Computed values

crystal; space group; system; theory; calculated band-gap energy [eV]; lab value
AlMgNO; Pca21, #29; -; HSE06; 4.33; -
BaIr2As2; I4/mmm; (100) surface, 4.0 Å film; optB88-vdW; 0.00; -
CH3Cl; Cmc21, #36; -; HSE06+D3; 7.20; -
Ge5S7; C2/m, #12; -; r2SCAN; 0.00; -
InScCu4; F-43m; -; vdW-DF2; 0.00; -
CaFeSi; P4/nmm, #129; -; HSE06; 0.00; -
Sr4SnO6; R-3c; -; DD-r2SCANH with spin-orbit coupling; 5.99; -
BrHOTl2; P21/m, #11; -; HSE06; 2.38; -
1T-HfSe2; -; shear strain of +1.2% between the [1-100] and [11-20] directions; HSE06+D3(BJ); 1.10; unstrained HfSe2 (CdI2 type, P-3m1): band gap = 1.13 eV (indirect, optical absorption)
La3S4; R-3m, #166; -; optPBE-vdW; 0.00; -
Ba2O7Ta2; Imma, #74; shear strain of +3.6% between the [001] and [010] directions; DD-r2SCANH; 5.24; -
MnP-type GeNi; -; under biaxial strain of -1% in the (001) plane; PBEsol; 0.00; -
ordered Ba0.5Ca0.5AuAg; P-3m1, #164; P = 8 GPa; HSE06; 0.00; -
Cu2MgSiTe4; I-42m, #121; -; HSE06; 1.57; -
Cl; Cmce; -; evGW0@r2SCAN; 5.86; -
C12H30N2O14; P-1, #2; -; HSE06; 5.07; -